cubic CaYIr<sub>4</sub> (F-43m)
functional: LDA
density of states within about 0.4 eV of the Fermi level: 0.816 states/eV per atom

Ti<sub>2</sub>InN MAX phase, (10-10) surface
functional: r2SCAN
adsorption energy of whole N2 in r2SCAN: -0.76 eV

orthorhombic antiperovskite Ca<sub>3</sub>SiO (Pnma)
functional: r2SCAN
percent change of axes for 1 percent of volume (a): 0.33
percent change of axes for 1 percent of volume (b): 0.35
percent change of axes for 1 percent of volume (c): 0.32

spinel CuCr<sub>2</sub>Se<sub>4</sub>, neutral missing Cu atom, Cu-rich conditions
functional: r2SCAN
unrelaxed formation energy: 1.21 eV
change of net moment: -0.6 μB

CdGaON (Pca21), Co on Ga's site
functional: HSE06
transition level above valence band (+1/0): 0.45 eV
transition level below conduction band (+1/0): 1.20 eV

triclinic TlBa<sub>2</sub>MnCl<sub>8</sub> (P-1)
functional: r2SCAN+U+rVV10
electrons per atom (filled shells, Tl 6s): 2.0
band centre from the valence band top (filled shells, Tl 6s): -3.10 eV
electrons per atom (filled shells, Tl 6p): 0.7
electrons per atom (filled shells, Ba 5p): 6.0
band centre from the valence band top (filled shells, Ba 5p): -11.10 eV
electrons per atom (filled shells, Mn 3d): 5.1

Sc2HfS5 (Cmcm)
functional: r2SCAN
isochoric specific heat at 298 K: 0.420 J/(g K)

rhombohedral CuHfNS (R-3m)
functional: r2SCAN
shear modulus: 61.4 GPa
Young's modulus: 162 GPa
Poisson ratio: 0.32
density: 8.54 g/cm³
hydrostatic bulk modulus: 152 GPa
universal anisotropy index: 0.37

monoclinic Ag<sub>2</sub>PbCdTe<sub>3</sub>S (Cm), (10-1) surface
functional: r2SCAN+rVV10
surface energy: 0.4 J/m²

triclinic Ba<sub>3</sub>(VO)<sub>2</sub>(PO<sub>4</sub>)<sub>4</sub> (P-1), C substituting for O, 2i position, fractional coordinates 0.05, 0.48, 0.13
functional: HSE06
remark: further charges may be stable
transition level above valence band (+3/+2): 1.00 eV
transition level below conduction band (+3/+2): 2.22 eV
transition level above valence band (+2/+1): 1.65 eV
transition level below conduction band (+2/+1): 1.57 eV

triclinic BaCu<sub>2</sub>(AsO<sub>4</sub>)<sub>2</sub> (P-1)
functional: r2SCAN+U
nearest neighbours (As–O): 1.68 Å
nearest neighbours (Cu–O): 1.89 Å
nearest neighbours (Ba–O): 2.78 Å

monoclinic Cu<sub>2</sub>Ge<sub>4</sub>Sb<sub>5</sub>As (Cm)
functional: PBEsol
volume: 26 Å³ per atom